Simulation summary

According to PET-OMat-S (machine-learned potential), Nb3WO8 (Cmmm) has a cell volume V (24 atoms) of 297.1 Å³ and a volume per atom of 12.38 Å³.
At the DFT-PBEsol level, Co2V3 (#15) shows a cell volume V of 234.5 Å³, a number of atoms in the cell of 20 and a volume per atom of 11.72 Å³.
According to r2SCAN+U, wurtzite manganese(II) oxide has a cell volume V of 53.20 Å³ and a number of atoms in the cell of 4.
At the DFT-r2SCAN level, OsB (P-6m2) shows a cell volume V (Z = 1) of 20.62 Å³.
According to vdW-DF3-opt2, BaPdI4O12 (#1) has a cell volume V of 287.5 Å³ and a number of formula units Z of 1.
According to DFT-PBEsol, PtKO6I (#149) has a cell volume V (Z = 1) of 140.2 Å³ and a volume per atom of 15.57 Å³.
According to DFT-r2SCAN, Ti2AlB2 (Cmmm) has a cell volume V of 113.3 Å³ and a number of formula units Z of 2.
According to PET-OMat-S (machine-learned potential), tulameenite (CuPt2Fe) has a cell volume V (4 atoms) of 55.52 Å³ and a volume per atom of 13.88 Å³.
At the DFT-r2SCAN level, LiMgAlO3 (Imm2) shows a cell volume V of 99.06 Å³ and a number of formula units Z of 2.
According to DFT-PBEsol, Ca2Zn2SeS3 (C2) has a cell volume V of 354.3 Å³, a number of formula units Z of 2 and a volume per atom of 22.14 Å³.
At the DFT-PBEsol level, GaHg2CuTeS3 (#1) shows a cell volume V (Z = 1) of 188.0 Å³.
According to DFT-r2SCAN, B6Sb (#166) has a cell volume V (hexagonal axes, Z = 6) of 433.9 Å³.
At the DFT-r2SCAN level, MoW2N5 (#7) shows a cell volume V (Z = 4) of 358.4 Å³ and a volume per atom of 11.20 Å³.
According to DFT-r2SCAN, Ru4CaLiP4 (#65) has a cell volume V (Z = 2) of 306.8 Å³.
According to r2SCANh, Bi3NaO6 (#146) has a cell volume V (hexagonal axes, 30 atoms) of 450.0 Å³.
At the DFT-r2SCAN level, RbAg4In8 (I4/mmm) shows a cell volume V (Z = 2) of 613.1 Å³ and a volume per atom of 23.58 Å³.
According to r2SCAN+rVV10, thallium tungstate (#2) has a cell volume V of 257.3 Å³ and a number of atoms in the cell of 14.
According to DFT-PBEsol, SnPbS2 (#166) has a cell volume V (hexagonal axes, 12 atoms) of 296.0 Å³.
At the DFT-r2SCAN level, ScPd4Au5 (P-1) shows a cell volume V of 165.4 Å³ and a number of formula units Z of 1.
According to PET-OMAD-S+D3(BJ) (machine-learned potential), ZnCaBr4 (#12) has a cell volume V (Z = 2) of 315.4 Å³.
At the PET-OMat-S (machine-learned potential) level, cubic barium zirconate (#221) shows a cell volume V (5 atoms) of 75.95 Å³ and a volume per atom of 15.19 Å³.
At the DFT-PBEsol level, NiTi2As (#11) shows a cell volume V (8 atoms) of 116.3 Å³.
At the DFT-PBEsol level, Sn3PbSe4 (Pm-3m) shows a cell volume V of 214.3 Å³ and a number of formula units Z of 1.
According to DFT-HSE06, TlTeS (P1) has a cell volume V (Z = 2) of 197.3 Å³ and a volume per atom of 32.88 Å³.
At the HSEsol level, GaTi2 (#189) shows a cell volume V (6 atoms) of 95.62 Å³.
According to DFT-r2SCAN, NbNi12Si3 (P4/mmm) has a cell volume V (16 atoms) of 173.1 Å³.
At the DFT-r2SCAN level, Au2MgScSi2 (#187) shows a cell volume V of 104.9 Å³ and a number of atoms in the cell of 6.
According to MACE-MPA-0 (machine-learned potential), CsScSe2O8 (#164) has a cell volume V of 239.0 Å³ and a number of atoms in the cell of 12.
According to PET-MAD-S 1.6+D3(BJ) (machine-learned potential), ordered CdS0.5Te0.5 (#156) has a cell volume V (4 atoms) of 117.9 Å³ and a volume per atom of 29.47 Å³.
At the PET-OMat-S (machine-learned potential) level, PdNi5Ti2 (#139) shows a cell volume V (Z = 2) of 196.8 Å³.
According to HSEsol, Zn3PBr2Cl (Pm) has a cell volume V (7 atoms) of 178.6 Å³.
At the DFT-PBEsol level, PtLiBa (#129) (remark: doubtful) shows a cell volume V (Z = 2) of 140.7 Å³.